Simulation summary

Task: estimate the r²SCAN+U result for La4Mn3TiO12 (space group P-1).
Answer: stiffness coefficient c11 266 GPa, stiffness coefficient c12 105 GPa, stiffness coefficient c13 134 GPa, stiffness coefficient c22 173 GPa, stiffness coefficient c23 124 GPa and stiffness coefficient c33 252 GPa

Task: estimate the r²SCAN+rVV10 result for KInBr3 (space group P-3).
Answer: stiffness coefficient c15 -1.8 GPa

Q: What does r2SCAN meta-GGA give for SrTb2S4 (space group Pnma)?
A: The stiffness coefficient c44 is 41.4 GPa, the stiffness coefficient c55 is 25.5 GPa and the stiffness coefficient c66 is 31.3 GPa.

Q: What does r²SCAN+rVV10 give for CsPdCl3 (space group Ibam)?
A: The stiffness coefficient c44 is 1.9 GPa, the stiffness coefficient c55 is 4.0 GPa and the stiffness coefficient c66 is 16.7 GPa.

Q: What does r²SCAN+rVV10 give for SrCuInSe3 (space group P21/m)?
A: The stiffness coefficient c46 is 1.3 GPa.

Task: estimate the r2SCAN meta-GGA result for MnGe (space group P213).
Answer: stiffness coefficient c11 160 GPa, stiffness coefficient c12 36.9 GPa and stiffness coefficient c44 54.7 GPa

Q: What does r²SCAN+rVV10 give for C12H20N6O2 (space group P-1)?
A: The stiffness coefficient c44 is 8.4 GPa, the stiffness coefficient c55 is 3.9 GPa, the stiffness coefficient c66 is 9.4 GPa, the stiffness coefficient c14 is -2.0 GPa, the stiffness coefficient c15 is -3.3 GPa and the stiffness coefficient c16 is 5.7 GPa.

Q: What does r2SCAN meta-GGA give for Sr2GaAlS5 (space group Cmc21)?
A: The stiffness coefficient c44 is 27.9 GPa, the stiffness coefficient c55 is 33.8 GPa and the stiffness coefficient c66 is 34.5 GPa.

Task: estimate the r2SCAN meta-GGA result for Ca3ZrSi2O9 (space group P21/c).
Answer: stiffness coefficient c11 208 GPa, stiffness coefficient c12 80.9 GPa, stiffness coefficient c13 70.2 GPa, stiffness coefficient c22 166 GPa, stiffness coefficient c23 76.3 GPa and stiffness coefficient c33 197 GPa

Task: estimate the r2SCAN meta-GGA result for CsTi3O(PO4)(P2O7)2 (space group Cm).
Answer: stiffness coefficient c44 34.7 GPa, stiffness coefficient c55 35.2 GPa, stiffness coefficient c66 42.0 GPa, stiffness coefficient c15 17.8 GPa, stiffness coefficient c25 10.0 GPa and stiffness coefficient c35 -10.1 GPa

Task: estimate the r2SCAN meta-GGA result for ordered Zr2Ga2.5Al0.5 (space group P4/m).
Answer: stiffness coefficient c11 179 GPa, stiffness coefficient c12 56.8 GPa, stiffness coefficient c13 71.3 GPa, stiffness coefficient c33 177 GPa, stiffness coefficient c44 93.6 GPa and stiffness coefficient c66 59.8 GPa

Q: What does r2SCAN meta-GGA give for V4W4Mo3 (space group C2/m)?
A: The stiffness coefficient c46 is -24.9 GPa.

Q: What does r²SCAN+rVV10 give for Y2TeS2 (space group Immm)?
A: The stiffness coefficient c44 is 9.6 GPa, the stiffness coefficient c55 is 40.0 GPa and the stiffness coefficient c66 is 27.9 GPa.

Q: What does r2SCAN meta-GGA give for Sn3O4 (space group Pbam)?
A: The stiffness coefficient c44 is 8.2 GPa, the stiffness coefficient c55 is 23.0 GPa and the stiffness coefficient c66 is 34.0 GPa.

Task: estimate the r2SCAN meta-GGA result for Ti5MnIr6 (space group P2/m).
Answer: stiffness coefficient c46 12.9 GPa

Q: What does r2SCAN meta-GGA give for Ca2BiNbO6 (space group Cmc21)?
A: The stiffness coefficient c11 is 136 GPa, the stiffness coefficient c12 is 21.7 GPa, the stiffness coefficient c13 is 46.1 GPa, the stiffness coefficient c22 is 76.4 GPa, the stiffness coefficient c23 is 34.7 GPa and the stiffness coefficient c33 is 180 GPa.

Task: estimate the r2SCAN meta-GGA result for CuRuO4 (space group Pnc2).
Answer: stiffness coefficient c44 94.1 GPa, stiffness coefficient c55 78.4 GPa and stiffness coefficient c66 88.6 GPa

Q: What does r2SCAN meta-GGA give for NaNpO2(OH)2 (space group P212121)?
A: The stiffness coefficient c44 is 39.9 GPa, the stiffness coefficient c55 is 31.8 GPa and the stiffness coefficient c66 is 29.9 GPa.

Q: What does r²SCAN+rVV10 give for MgInAlTe4 (space group I-4)?
A: The stiffness coefficient c16 is 1.5 GPa.

Task: estimate the r²SCAN+rVV10 result for Na2CaP2S6·8H2O (space group C2/c).
Answer: stiffness coefficient c46 4.9 GPa

Task: estimate the r2SCAN meta-GGA result for Sr4AuGa3 (space group Pmm2).
Answer: stiffness coefficient c11 68.6 GPa, stiffness coefficient c12 22.3 GPa, stiffness coefficient c13 21.3 GPa, stiffness coefficient c22 46.9 GPa, stiffness coefficient c23 29.5 GPa and stiffness coefficient c33 46.1 GPa

Q: What does r2SCAN meta-GGA give for Na4B2O5 (space group C2/c)?
A: The stiffness coefficient c46 is -0.4 GPa.

Q: What does r2SCAN meta-GGA give for NiCo2Te4 (space group Fd-3m)?
A: The stiffness coefficient c11 is 154 GPa, the stiffness coefficient c12 is 59.8 GPa and the stiffness coefficient c44 is 41.6 GPa.

Task: estimate the r²SCAN+U result for InCr(BF4)F2 (space group P1).
Answer: stiffness coefficient c11 30.0 GPa, stiffness coefficient c12 17.6 GPa, stiffness coefficient c13 10.8 GPa, stiffness coefficient c22 34.4 GPa, stiffness coefficient c23 4.7 GPa and stiffness coefficient c33 19.9 GPa